Simulation summary

crystal	symmetry	case	theory	thermoelectric power from AMSET for 10¹⁹ electrons/cm³ at 900 K [μV/K]	(S²σ)_max (n-type, T = 900 K, AMSET) [μW/(cm K²)]	peak n-type thermoelectric power factor S²σ at 900 K along the most favorable axis, from AMSET [μW/(cm K²)]	AMSET n-type PF_best/PF_worst at 900 K and the optimal doping for the best axis	maximum n-type thermoelectric figure of merit at 900 K for an assumed κ_L
Ga₁₂HgP₄Rb₄Sb₆	I4̄3m, No. 217	temperature: 900, bands: hse06, carriers: electrons, doping: 19	AMSET without the carriers' screening of phonons (r2SCAN's bands fitted to HSE06's, with spin-orbit coupling)	-456	64.5	64.5	1.0	2.20